Simulation summary

With r2SCAN+rVV10, we obtain for monoclinic PbYCl5 (lead yttrium chloride) [Cc] a conventional cell volume of 695.8 Å³ and a number of formula units Z of 4.